Task: estimate the HSE06 result for a pair made of Hf-site Y and Zr-site Y (Y_Hf–Y_Zr) in ordered Hf0.5Zr0.5O2 (Pc, no. 7) (compositionally ordered alloy) (remark: the host may rearrange around Y_Hf–Y_Zr(+1)).
Answer: net magnetic moment of the defect with charge +1 1 μ_B

Task: estimate the r²SCAN result for rhombohedral Al2CaLi2Si2 (R-3m, no. 166).
Answer: compression modulus 58 GPa

Task: estimate the r²SCAN result for orthorhombic Ca3In2La (Pmc21, no. 26) (remark: metallic, and in good metals electrons carry most of the heat).
Answer: K/G 1.83, compressional wave velocity 3.63 km s⁻¹, vt 2.04 km s⁻¹, mean sound speed 2.27 km s⁻¹, TD 211 K and minimum lattice contribution to the thermal conductivity 0.42 W/(m·K)

Q: What does r²SCAN give for tetragonal Ga5LaPd (P4/mmm, no. 123)?
A: The interband contribution to ε2 at 0.5 eV is 60, the interband contribution to ε2 at 0.75 eV is 40, the interband contribution to ε2 at 1 eV is 29, the interband contribution to ε2 at 1.25 eV is 31, the interband contribution to ε2 at 1.5 eV is 29 and the interband contribution to ε2 at 2 eV is 29.

Task: estimate the r2SCAN+rVV10 result for K2Li4BiSb (Pmm2).
Answer: modulus of the antimony nuclear quadrupole coupling e²Qq/h 98.2 MHz and position of the highest-frequency peak in the antimony NQR spectrum 28.9 MHz

Task: estimate the r2SCAN+rVV10 result for the 121Sb Mössbauer spectrum of orthorhombic InSb9Sr11 (Iba2, no. 45).
Answer: average Mössbauer isomer shift (IS) referenced to InSb 0.88 mm/s

Task: estimate the r²SCAN result for the 119Sn Mössbauer spectrum of cubic Fe4SnV (F-43m, no. 216).
Answer: Sn isomer shift δ (vs. CaSnO3 or SnO2) 1.27 mm/s and Sn quadrupole splitting 0.00 mm/s

Task: estimate the HSE06 result for Mg2MnWO6 (P21/c).
Answer: maximum absolute site-projected moment within Mn spheres 4.08 μ_B

Task: estimate the r²SCAN result for tetragonal Co4Ge6Mn (I-42m, no. 121).
Answer: magnetic moment 0.45 μ_B/atom

Task: estimate the r²SCAN result for monoclinic Cl2Hg3O2 (P21/c, no. 14).
Answer: stiffness matrix element C46 -3.2 GPa

Task: estimate the mBEEF result for antiperovskite Sc3InN (Pm-3m) (+1.5% uniaxial strain along [001]).
Answer: DOS within ~0.2 eV of EF 0.503 states/eV per atom, energy difference ΔE with respect to the unstrained lattice 2.140 meV per atom and applied uniaxial stress (σ > 0 for tension) 2.943 GPa

Q: What does r2SCAN+U give for Ni3MoO4(TeO3)2 (P212121)?
A: The Te 5p electron count per atom (filled states) is 1.9, the centre of gravity of the occupied Te 5p states with respect to the top of the valence band is -4.13 eV, the O 2p electron count per atom (filled states) is 5.0 and the centre of gravity of the occupied O 2p states with respect to the top of the valence band is -2.93 eV.

Task: estimate the r2SCAN+rVV10 result for triclinic C30H34 (P-1, no. 2).
Answer: band gap pressure coefficient -215 meV/GPa, calculated bandgap volume deformation potential αV 1.99 eV, calculated dE_g^dir/d ln V 1.99 eV and K 9.2 GPa

Task: estimate the r²SCAN result for tetragonal Al4Au3MgSr2 (P-4m2, no. 115).
Answer: real part of the relative permittivity at 633 nm -9.1 and ε″(633 nm) 14

Q: What does r²SCAN give for monoclinic AgPbS3Sb (P21/c, no. 14)?
A: The effective mass mn* for electrons 18° away from the a axis is 0.48 mₑ, the electron effective mass along the b axis is 0.55 mₑ and the me* at 18° from the ab-plane normal is 1.7 mₑ.

Task: estimate the r²SCAN result for rhombohedral CoHf3S6 (R-3, no. 148).
Answer: atomic volume 19.4 Å^3/atom